First-principles data

formula	space group	case	functional	remark	static dielectric constant	experiment
Ba2VSe4	P21/m	-	r²SCAN+U+rVV10 and HSE06	-	12.3	-
monoclinic AgYBaO3	P21/m, monoclinic	-	r2SCAN	-	13.2	-
NaAuTeSe2	C2/c	-	PBEsol	doubtful	21.8	-
cubic ordered Ba0.5Sr1.5ScTaO6	Pn-3, cubic	-	r2SCAN	-	47.6	-
rock-salt AgCl	Fm-3m	-	r2SCAN	-	11.0	static permittivity = 11.14 (290 K)
orthorhombic MgCa3Te4	Cmmm, orthorhombic	-	r²SCAN and r²SCAN+rVV10	-	14.3	-
Nd4Ni3O8	I4/mmm	-	r²SCAN+U and PBEsol+U	-	25.7	-
SrNbVO6	P3	-	r2SCAN	-	20.9	-
monoclinic LaSr2SbO6	P21/c, monoclinic	-	r2SCAN	-	17.8	LaSr2SbO6 (cubic): static permittivity = 13.6 (at 1 MHz)
orthorhombic ordered MgSe0.125Te0.875	Pmm2, orthorhombic	-	PBEsol	-	7.9	-
diamond cubic Si	Fd-3m	-	B3LYP	-	10.9	static permittivity = 11.9 (DC)
InSbSe3	Pnma	-	r²SCAN and r²SCAN+rVV10	-	29.3	-
NiMn2(PO4)3	C2	-	r²SCAN+U and HSE06	-	8.9	-
cubic perovskite MgRbCl3	-	-	r²SCAN+D4	-	8.2	-
orthorhombic HfY2O5	Pnma, orthorhombic	-	r2SCAN	-	21.0	-
monoclinic DyO2H2Cl	P21/m, monoclinic	-	r²SCAN and r²SCAN+rVV10	-	9.8	-
rhombohedral ordered Cd0.8Zn0.2S0.8Se0.2	R3m, rhombohedral	-	PBEsol	doubtful	10.1	-
monoclinic V3CrO9	C2/c, monoclinic	-	r²SCAN+U and HSE06	-	8.8	-
orthorhombic WMgCa2N4	Pmn21, orthorhombic	-	r2SCAN	-	9.8	-
rhombohedral Zn4NaAs3	R-3m, rhombohedral	-	r2SCAN	-	34.0	-
AcScSO6	P312	-	r²SCAN+D3(BJ)	-	18.5	-
monoclinic Bi6ZnO16S2	C2, monoclinic	-	r2SCAN	-	23.9	-
rhombohedral SrMnSe2O8	R-3, rhombohedral	-	r²SCAN+U and HSE06	-	12.0	-
Fr2CsScF6	I4/m	-	r2SCAN	-	9.3	-
AgMgCo2F8	Amm2	-	r²SCAN+U and HSE06	-	7.8	-
orthorhombic RuSi2	Cmce, orthorhombic	-	r2SCAN	-	34.4	-
monoclinic SnPdSe3	C2/m, monoclinic	-	r²SCAN and r²SCAN+rVV10	-	10.9	-
Sc2Mo3O12	Pbcn	-	HSE06	-	8.6	-
tetragonal K2NaBr3	I4/mmm, tetragonal	constrained to the NaK2Cl3 lattice	r2SCAN	-	5.0	-
monoclinic ZnMgRb2STe2	Cm, monoclinic	constrained to the K2MgZnSTe2 lattice	r2SCAN	-	8.1	-
monoclinic ordered Mg0.5Cd0.5HOF	Pm, monoclinic	-	r²SCAN+D3(BJ)-ATM	-	7.0	-
zinc-blende GaSb	F-43m	-	HSE06	-	15.3	static permittivity = 15.7 (300 K)